DFT results

Bi2Te2O7 [C2/m] by DFT (r2SCAN) → cell volume (Z = 2) 370.5 Å³
tetragonal Al6TaNb [P4/mmm] by DFT (PBEsol) → cell volume 124.9 Å³, number of formula units Z 1, volume per atom 15.62 Å³
tetragonal tantalum digermanide (TaGe2) [I4/mmm] by PET-OMat-S (machine-learned potential) → volume of the conventional unit cell (6 atoms) 99.09 Å³, volume per atom 16.52 Å³
trigonal GeSiTe3 [P-31m] by r2SCAN+rVV10 → unit-cell volume 291.2 Å³, number of formula units Z 2
tetragonal Ga4SbAs2P [P-42m] by PET-OMat-S (machine-learned potential) → unit cell volume (8 atoms) 196.4 Å³
rhombohedral chromium(III) bromide by BLYP (remark: it relaxed far from the starting structure) → unit cell volume (hexagonal axes) 1283 Å³, number of formula units Z 6
Sc4BiS2 [Pnma] by DFT (r2SCAN) → volume of the conventional unit cell 581.6 Å³, number of formula units Z 4
InB3O5 [P212121] by hybrid DFT (HSE06) → unit cell volume (36 atoms) 474.1 Å³, volume per atom 13.17 Å³
trigonal SnSi5 [P3m1] by hybrid DFT (HSE06) → unit-cell volume 133.2 Å³, number of atoms in the cell 6, volume per atom 22.21 Å³
monoclinic PtMg2 [C2/c] by DFT (LDA) → volume of the conventional unit cell 194.5 Å³, number of formula units Z 4
rhombohedral WIn2N2 [R-3m] by DFT (r2SCAN) → cell volume (hexagonal axes, 15 atoms) 235.2 Å³
YRh2GeP [I4mm] by hybrid DFT (HSE06) → volume of the conventional unit cell 161.5 Å³, number of atoms in the cell 10, volume per atom 16.15 Å³
orthorhombic InAlCu4Sc6 [Fmmm] by DFT (r2SCAN) → volume of the unit cell 881.7 Å³, number of atoms in the cell 48
monoclinic NbTaAg2O6 [P21/c] by DFT (r2SCAN) → unit cell volume 486.4 Å³, number of formula units Z 4, volume per atom 12.16 Å³
half-Heusler RuVSb by r2SCAN+rVV10 → cell volume V 215.0 Å³, number of atoms in the cell 12
rhombohedral In2LaLiI6 [R3] by r2SCAN+rVV10 → volume of the conventional unit cell (hexagonal axes) 1238 Å³, number of formula units Z 3
tetragonal Sn3FeLa [I4mm] by DFT (r2SCAN) → unit cell volume 248.7 Å³, number of formula units Z 2
trigonal Al4Ga2P5As [P3m1] by hybrid DFT (HSE06) → volume of the conventional unit cell 249.4 Å³, number of formula units Z 1
orthorhombic TiHfGe2Si2 [F222] by DFT (PBE) → unit cell volume 389.0 Å³, number of atoms in the cell 24
monoclinic MgLiCl3 [C2/m] by DFT (r2SCAN) → unit cell volume 410.6 Å³, number of formula units Z 4, volume per atom 20.53 Å³
trigonal HfSiGe2 [P3m1] by PET-OMat-S (machine-learned potential) → conventional cell volume 100.2 Å³, number of atoms in the cell 4
tetragonal caesium lithium tungstate (CsLiWO4) [I-4] by r2SCAN0 → cell volume V 284.9 Å³, number of atoms in the cell 14
ilmenite-type sodium niobium oxide [R-3] by r2SCANh → conventional cell volume (hexagonal axes, Z = 6) 381.3 Å³
rhombohedral Bi2CoGeO6 [R3] by PET-OMat-S (machine-learned potential) → conventional cell volume (hexagonal axes, 30 atoms) 380.0 Å³